With r²SCAN, we obtain for PtRh5V6 (Immm) a d ln μ/d ln V of the magnetic moment μ of 6.15 and a bulk modulus of elasticity of 215 GPa.
Calculations on CrCo3N4 (I-42m) with r²SCAN yield a d ln μ/d ln V of the magnetic moment μ of 2.84 and a bulk modulus of elasticity of 167 GPa.
With r²SCAN, we obtain for NiCoP2 (Pmc21) a d ln μ/d ln V of the magnetic moment μ of 2.78 and a bulk modulus of elasticity of 166 GPa.
With r²SCAN, we obtain for ZnIr2Sr2 (Immm) a d ln μ/d ln V of the magnetic moment μ of 2.86 and a bulk modulus of elasticity of 76.1 GPa.
Calculations on FeCr9B6 (I4/m) with r²SCAN yield a d ln μ/d ln V of the magnetic moment μ of 6.20 and a bulk modulus of elasticity of 238 GPa.
Calculations on Ir8Rh2Fe (C2/m) with r²SCAN yield a d ln μ/d ln V of the magnetic moment μ of 1.00 and a bulk modulus of elasticity of 333 GPa.
With r²SCAN, we obtain for Pt2Co (Cmcm) a d ln μ/d ln V of the magnetic moment μ of 0.23 and a bulk modulus of elasticity of 230 GPa.
Calculations on Co3MnSi4 (R3) with r²SCAN yield a d ln μ/d ln V of the magnetic moment μ of 0.76 and a bulk modulus of elasticity of 228 GPa.